Calculated properties

[PET-OMAD-S+D3(BJ) (machine-learned potential)] LiCuIn2Se2S2 (space group C2) (remark: without LO-TO splitting): ω_max(Γ) = 429 1/cm
[r²SCAN+rVV10 with HSE06 band edges] hexagonal antiperovskite Ba₃SbN (space group P6₃/mmc), nitrogen-on-antimony antisite: number of unpaired electrons (q = +3) = 1, number of unpaired electrons (q = +2) = 0.00, number of unpaired electrons (q = 0) = 0.00
[HSE06+BSE] Rb₂KNb₃O₉ (space group P3m1): ground-state direct-exciton binding energy = 0.710 eV, reflectivity R(λ = 589 nm) = 14.82 %, RI at 589 nm = 2.252
[HISS] Ag₄SnSb (space group P4mm): computed bandgap = 0.00 eV
[r²SCAN+U shifted to the HSE06 gap] Tl₄Mg₃MnF₁₂ (space group Im-3m): n(0) = 1.76, ε_inf = 3.08, RI at 589 nm = 1.78, Abbe number (ν_d) = 38, direct absorption edge (α = 1 μm⁻¹) = 5.50 eV, computed energy difference ΔE (absorption onset minus band gap) = 0.56 eV
[DFT (r2SCAN)] Rb₂Os₃TaO₁₂ (space group R-3m): m_h (∥ ab) = 2.9 mₑ, hole effective mass along c = 5.2 mₑ
[DFT (r2SCAN)] La₃Mg₄Ge₄ (space group Immm): average volume per atom = 24.1 A^3/atom
[DFT (r2SCAN)] Ca2In2O5 (space group Pnma): average volume per atom = 14.2 A^3/atom
[r²SCAN+rVV10 shifted to the HSE06 gap] tetraindium tritelluride (space group Pnnm): n_a(589 nm) = 4.68, refractive index n_b at 589 nm = 4.40, refractive index along the c axis at 589 nm = 4.77
[r²SCAN+U] NaVF₃ (space group Pnma): maximum sphere-projected spin moment = 2.27 Bohr magnetons, average spin splitting in the highest 1 eV of occupied states = 0.002 eV, average spin splitting in the lowest 1 eV of unoccupied states = 0.008 eV, energy of the lowest competing magnetic order relative to the lowest altermagnetic order = 0.2 meV per magnetic atom
[DFT (r2SCAN)] Ba2(C3O3N3)(OCN) (space group P-1): high-frequency edge of the phonon DOS = 2271 1/cm, ω_LO,max at Γ = 2267 1/cm, mean vibrational frequency = 613 1/cm, Debye characteristic temperature from the first moment of the phonon spectrum = 1177 K, max. phononic bandgap width = 660 1/cm, zero-point energy correction = 114.1 meV atom⁻¹
[hybrid DFT (HSE06)] NaLiTl2F8 (space group P2/m): computed minimum direct band gap = 4.26 eV, computed E_gap with SO coupling = 4.06 eV, computed smallest direct gap including spin–orbit coupling (SOC) = 4.20 eV
[DFT (r2SCAN)] Zr2AgGa (space group Fm-3m): reflectance at 450 nm = 47 %, reflectance at 550 nm = 53 %, reflectance at 633 nm = 56 %, reflectance at 650 nm = 56 %
[hybrid DFT (HSE06)] Be₂AlPN₄ (space group Pc): κ_L along a at room temperature (HSE06, BTE) = 86.62 W m-1 K-1, HSE06 phonon thermal conductivity in the b direction at room temperature from Boltzmann transport theory = 84.79 W m-1 K-1, HSE06 lattice thermal conductivity κ_lat in the c direction at room temperature from the phonon Boltzmann equation = 95.00 W m-1 K-1, phonon mean-free-path at a normalised accumulated thermal conductivity of 0.5 at room temperature (Peierls–Boltzmann equation, HSE06) = 183.8 nm, average isotopically pure lattice thermal conductivity at room temperature (BTE, HSE06) = 88.88 W m-1 K-1, relative contribution of four-phonon processes to the scattering of heat-carrying modes at room temperature, from the Boltzmann transport equation with HSE06 = 1.4 %
[r²SCAN+rVV10] V₆AlGe (space group Pm-3): adhesion energy per unit area on MgO(001) at the r²SCAN+rVV10 level = 1.32 J/m^2, wetting ratio W_ad/2γ with MgO(001) (r²SCAN+rVV10) = 0.27
[DFT (r2SCAN)] Zr₂Pd₂Bi (space group P4/mbm): interband contribution to ε_2 at 3 eV = 16, interband contribution to ε_2 at 5 eV = 8.5